crystal  space group  method  result
F9 H3 La4  Cm  DFT-PBEsol  conventional cell volume (Z = 2) 422.3 Å³; volume per atom 13.20 Å³
Cd  Fm-3m  RPBE  unit-cell volume 91.31 Å³; number of atoms in the cell 4
YPI  C2/m  rev-vdW-DF2  unit cell volume (Z = 4) 375.4 Å³
Mo2GaC MAX phase  P6_3/mmc  DFT-PBEsol  volume of the conventional unit cell (Z = 2) 104.3 Å³